First-principles data

With r²SCAN, we obtain for the tungsten nitride W₂N (space group #194) a ΔHf of -0.25 eV atom⁻¹. When W2N (Fm-3m) is measured, the formation enthalpy is -17 kcal/mol (298 K).
With r2SCAN+rVV10, we obtain for LiAgHg2Br6 (space group R-3) a convex hull distance ΔE_hull of 30 meV atom⁻¹, an atomisation energy per atom of 2.25 eV atom⁻¹, a density ρ of 6.03 g/cm3 and a ΔEf with SOC of -0.726 eV atom⁻¹.
Calculations on cubic InAs(110) on top of orthorhombic Au₂O₃(010) with r2SCAN+rVV10 yield a work of separation W_sep of 2.12 J m⁻², a minimum interfacial distance of 1.84 angstrom and a dipole-induced potential shift at the interface of -1.71 eV.
Calculations on Zr3MoN5 (space group P-4) with r²SCAN yield a ΔHf of -1.47 eV atom⁻¹.
Calculations on La impurity at the Ni site of the NiGe(101)/Ge(111) heterointerface (1.79×10¹⁴ per cm²) with r²SCAN (remark: another sort of site lies lower; a lone dopant may differ; an idealized interface; this method failed its lab check) yield an energy of the interstitial configuration at the interface, measured from the primary interface site of -0.43 eV, a site preference energy for Ni substitution in the interface, measured from the main interface site of 0.75 eV, a substitutional impurity energy on the nickel site in the second atomic plane of NiGe, referenced to the principal interface site of 0.00 eV, an energy at the Ge site in bulk NiGe relative to the main interface site of 1.91 eV and an energy at the Ni site in bulk NiGe relative to the main interface site of 3.30 eV.
Calculations on a neutral Sc vacancy in Sc4FeRh3 (space group I4/mmm) (32-atom cell, from the pure elements) with PBEsol yield an E_f of 4.33 eV.
Calculations on V₃GeO₈ (space group #71) with PBEsol yield an electronic density of states near the Fermi level (within about 0.4 eV) of 0.455 states/eV per atom, a spin polarization near the Fermi level of 85.18 % and a highest spin moment of any atom of 1.156 μ_B.
Calculations on the Y-Al compound Y₃Al₁₁ (space group #71) with r²SCAN yield a real permittivity ε′ at 633 nm of -7.0 and an imaginary part of the dielectric function at 633 nm of 33.
With r²SCAN, we obtain for Si₅As₂ (space group #63) a density ρ of 3.14 g/cm3, a decomposition energy ΔEd (compound minus competing phases) of 32 meV atom⁻¹ and an atomisation energy per atom of 4.19 eV atom⁻¹.
With r²SCAN, we obtain for Cu2FeGeS4 (space group Pmn21) a VB1–VB2 splitting in the spin channel of the VBM of 0.00 eV.
Calculations on the Sr-Zn-Al compound Sr₃Zn₄Al₄ (space group #217) with r²SCAN yield a wavelength at the reflectance minimum of 450 nm and a reflectance at the dip of 54 %.
Calculations on electrons in yttrium aluminum nitride YAl₂N₃ (space group #36) with HSE06+SOC yield a largest ratio of power factor to scattering time at 300 K of 3.7 ×10¹⁰ W/(m K² s), a largest ratio of power factor to scattering time at 600 K of 10 ×10¹⁰ W/(m K² s) and a largest ratio of power factor to scattering time at 900 K of 19 ×10¹⁰ W/(m K² s).
Calculations on a nitrogen atom occupying a tellurium lattice site (N(Te)) in IrSbTe (space group #198) with r2SCAN with HSE06 band edges (remark: further charges may be stable) yield a number of unpaired electrons per defect of charge +3 of 0.00, a number of unpaired electrons per defect of charge +1 of 0.00, a number of unpaired electrons per defect of charge 0 of 1 and a number of unpaired electrons per defect of charge -1 of 0.00.
With r²SCAN, we obtain for Ag2AuSn2 (space group P-1) a computed bandgap energy of 0.00 eV.
Calculations on ZnMn(SeO4)2 (space group I-4m2) with r2SCAN+U yield a convex hull distance ΔE_hull of 118 meV atom⁻¹ and a density ρ of 4.75 g/cm3.
Calculations on RhNb3S6 (space group P6322) with r²SCAN yield a Rh 4d PDOS at EF (states/eV/Rh atom) of 0.68, a Nb 4d PDOS at EF (states/eV/Nb atom) of 0.45 and a S 3p PDOS at EF (states/eV/S atom) of 0.12.
With r2SCAN+rVV10, we obtain for SbOF₃ (space group #2) an electron effective mass along a direction 16° from [001] of 0.57 m_e, a me* at 10° from b of 0.67 m_e and an electron effective mass perpendicular to the bc plane of 1.0 m_e.
With r2SCAN+rVV10, we obtain for the Th-Bi compound ThBi₂ (space group #129) a mean Th Bader volume of 25.2 Å³ and a mean Bi Bader volume of 35.0 Å³.
Calculations on the Ba-Au-In compound Ba₂AuIn (space group #123) with r²SCAN yield a ΔHf of -0.63 eV atom⁻¹.
With WC, we obtain for YTiAl4 (space group F-43m) a volume of 17.8 Å3/atom.
Calculations on the calcium gold gallium germanide Ca₂Au₄GaGe₃ (space group #115) (+1% uniaxial strain along [001]) with r2SCAN-L yield a computed bandgap energy of 0.00 eV.
With r²SCAN, we obtain for Ca₈In₂SiN₄ (space group #72) a mh* (∥ b) of 0.21 m_e, an effective mass of holes in the a direction of 0.26 m_e and a hole effective mass along c of 1.6 m_e.
With r²SCAN, we obtain for MnPd14Te (space group Amm2) a ΔHf of -0.12 eV atom⁻¹.
With PBEsol, we obtain for α-NiS a density ρ of 5.914 g/cm3, an average distance from each atom to its closest neighbor of 2.340 angstrom, a lattice constant a of 3.405 angstrom, a unit-cell parameter c of 5.075 angstrom and an average of the 6 shortest interatomic distances from the Ni site of 2.340 angstrom. Experimentally, it has a density of 5.5 g/cm³ (NiAs type) and a = 3.42, c = 5.3 Å (β, B8).
With r²SCAN, we obtain for WFe3Al2 (space group P4/mmm) an avg. Im ε_inter for λ from 800 to 2500 nm of 37.
Calculations on La₆MgGe₂S₁₄ (space group #143) (at 600 K) with r²SCAN yield a phonon frequency at 50% of cumulative κ_lat (grain size 100 nm) of 41 1/cm and a phonon frequency at 90% of cumulative κ_lat (grain size 100 nm) of 85 1/cm.
With r²SCAN, we obtain for the yttrium aluminum nitride YAl₇N₈ (space group #8) an average linear CTE at 1300 K of 6.1 10⁻⁶/K.
Calculations on amorphous B37Al36Si27 oxynitride with 32% N with r2SCAN+rVV10 (remark: a learned potential made the glass) yield a density ρ of 2.518 g/cm3, an elastic modulus (E) of 109.378 GPa, an average cation coordination number of 3.659, an average bond length of 1.656 angstrom and a formation energy per atom of -2.242 eV atom⁻¹.
With r²SCAN, we obtain for ordered Mg₀.₅Cd₀.₂₅Zn₀.₂₅O (space group #121) (at 300 K) a phonon frequency at 50% of cumulative κ_lat (grain size 100 nm) of 135 1/cm and a phonon frequency at 90% of cumulative κ_lat (grain size 100 nm) of 263 1/cm.
With r²SCAN, we obtain for the cesium palladium technetium oxide CsPdTc₂O₈ (space group #12) a convex hull distance ΔE_hull of 52 meV atom⁻¹, an atomisation energy per atom of 4.80 eV atom⁻¹ and a density ρ of 4.23 g/cm3.
With HSE06, we obtain for Pd vacancy in LaPdSbO6 (space group P312) (remark: further charges may be stable) an E(+1/0) - E_VBM of 1.33 eV, an E_CBM - E(+1/0) of 2.22 eV, an E(0/-1) - E_VBM of 1.82 eV, an E_CBM - E(0/-1) of 1.73 eV, an E(-1/-2) - E_VBM of 1.95 eV and an E_CBM - E(-1/-2) of 1.60 eV.
With r2SCAN+rVV10, we obtain for melt-quenched amorphous Si-N (46 at.% N, balance Si, mass density 2.782 g cm⁻³) (remark: a learned potential made the glass) a harmonic phonon specific heat at 500 K of 0.934 kJ/(kg K) and a harmonic phonon specific heat at 600 K of 0.991 kJ/(kg K).